With r²SCAN+U, we obtain for Sr2TiMoO6 (space group P21/c) a hydrostatic bulk modulus of 180 GPa.
With r²SCAN+rVV10, we obtain for Ag1 Se4 Te2 (space group No. 2) a plasma frequency of 2.94 eV, a rms Fermi velocity of 4.86 ×10⁵ m/s, a resistivity times mean free path of 30.3 ×10⁻¹⁶ Ω m², a lowest plasma frequency of 2.41 eV, a highest plasma frequency of 3.42 eV and a resistivity times mean free path along best axis of 22.3 ×10⁻¹⁶ Ω m².
With r²SCAN+rVV10 shifted to the HSE06 gap, we obtain for Ag2 Ge1 S2 Te1 (space group No. 44) a calculated onset above band gap of 0.04 eV, an onset of direct absorption at 10 per μm of 2.08 eV, a direct absorption at 589 nm of 11 per μm and an efficiency of an ideal solar cell 0.5 μm thick by direct absorption of 29.5 %.
With DFT-r2SCAN, we obtain for Ge1 Hg2 P4 Si1 (space group No. 82) (at 600 K) a lattice thermal conductivity (a) of 1.2 W/(m K), a lattice thermal conductivity (b) of 1.2 W/(m K) and a lattice thermal conductivity (c) of 1.1 W/(m K).
Calculations on an aluminum antisite on the gallium site in Al2 Ga1 P3 (space group No. 9) (in the growth that favours it most) with r²SCAN with HSE06 band edges yield a formation energy with Fermi level in mid gap of -0.01 eV.
With DFT-HSE06, we obtain for PuZn3As3 (space group R-3) a calculated least direct gap of 1.06 eV.
With MACE-MPA-0 (machine-learned potential), we obtain for Ir2Ni (space group P-3m1) (+1% uniaxial strain along [11-20]) (remark: without LO-TO splitting) a highest zone-center phonon frequency of 222 cm-1.
Calculations on β-germanium nitride (space group No. 176) (-1% biaxial strain in the (10-10) plane) with GW (G0W0 from r²SCAN) yield a calculated band gap of 4.20 eV.
With DFT-r2SCAN, we obtain for Cu1 Rh8 (space group No. 139) an elastic constant C33 of 392.9 GPa, an elastic constant C44 of 154.7 GPa, a Poisson's ratio (Hill average) of 0.292, a longitudinal speed of sound in a polycrystal of 5.981 km/s, a transverse speed of sound in a polycrystal of 3.241 km/s and an elastic Debye temperature of 451.5 K.
Calculations on Ag1 La1 Te2 (space group No. 166) with r²SCAN+rVV10 yield a density of 4.96 g/cm³, an energy above competing phases of 246 meV/atom and a cohesive energy of 4.06 eV/atom.
With DFT-r2SCAN, we obtain for Dy1 Sn6 V6 (space group No. 191) a bulk modulus of 129 GPa.
Calculations on Cs2 Pa1 Rb1 S4 (space group No. 10) with r²SCAN+rVV10 yield a field gradient Vzz (Rb) of -6.63 ×10²¹ V/m², a field gradient's asymmetry (Rb) of 0.70, a quadrupole coupling size (Rb) of 21.4 MHz, a highest NQR line (Rb) of 11.5 MHz, a field gradient Vzz (Pa) of 31.8 ×10²¹ V/m² and a field gradient's asymmetry (Pa) of 0.93.